According to WC, Br4IIn5 (C2/m) (applied [001]–[010] shear of +3.6%) (remark: doubtful) has a directionally averaged hole effective mass (harmonic mean) of 0.233 mₑ.